With HSEsol, we obtain for Si2P2S in Cc a cell volume of 388.8 Å³, a number of formula units Z of 4 and a volume per atom of 19.44 Å³. Calculations on Ni2WO5 in Cc with r²SCAN+U yield a cell volume (32 atoms) of 347.2 Å³ and a volume per atom of 10.85 Å³. Calculations on Hf₂CrRh in P4/mmm with PET-OMat-S (machine-learned potential) yield a cell volume of 67.80 Å³, a number of atoms in the cell of 4 and a volume per atom of 16.95 Å³. Calculations on NaCl-type RbI with DFT (PBE) yield a cell volume (Z = 4) of 420.6 Å³ and a volume per atom of 52.57 Å³. With r²SCAN+rVV10, we obtain for CaPbP₂Se₆ in Pc a cell volume of 507.4 Å³ and a number of atoms in the cell of 20. With r²SCAN+U+rVV10, we obtain for NaBiMn₂Cl₈ in P2/m a cell volume (12 atoms) of 294.8 Å³. With PET-OMAD-S (machine-learned potential), we obtain for In₃PAsSb in Imm2 a cell volume (Z = 2) of 350.8 Å³. Calculations on ordered SnS₀.₈Te₀.₂ in C2/m with DFT (PBEsol) yield a cell volume of 500.6 Å³ and a number of atoms in the cell of 20.